Computed values

Crystal	Space group	Theory	Result
V2Pd5Pt5	C2/m	r2SCAN meta-GGA	ΔE$_{hull}$ 1 meV atom⁻¹; cohesive energy E$_{c}$ 5.19 eV/atom; electronic density of states at the Fermi level N(E$_{F}$) 1.00 per eV per atom; unrenormalized Sommerfeld coefficient γ$_{0}$ 28.2 mJ/(mol K²); density ρ 15.11 g/cm³; E$_{form}$ (SOC) -0.331 eV/atom
HoNiB$_{4}$	I4/mmm	r2SCAN meta-GGA	ΔE$_{hull}$ 0.0 meV atom⁻¹; electronic density of states at the Fermi level N(E$_{F}$) 0.28 per eV per atom; unrenormalized Sommerfeld coefficient γ$_{0}$ 3.90 mJ/(mol K²); density ρ 7.47 g/cm³